Simulation summary

| formula | symmetry | theory | net magnetic moment μ [μB/atom] |
|---|---|---|---|
| ZnFeRbAs2 | I-4m2, #119 | r²SCAN+rVV10 | 0.0 |